DFT results

We ran DFT-r2SCAN on V6MnNi [P4/mmm] and found that its avg. spin mag. moment per Mn (own + induced) is 1.53 Bohr magnetons.